crystal & space group & method & energy below which phonons contribute half of the electrical resistivity at 77 K [meV] \\
\hline
tetragonal BaPtSn$_{3}$ & I4mm & r²SCAN & 9.6 \\
cubic PdAg$_{7}$ & Fm$\bar{3}$m & r²SCAN & 13 \\
B2 ScRu & Pm$\bar{3}$m & r²SCAN & 16 \\
trigonal HfAl$_{4}$C$_{4}$ & P$\bar{3}$m1 & PBEsol with spin–orbit coupling & 15 \\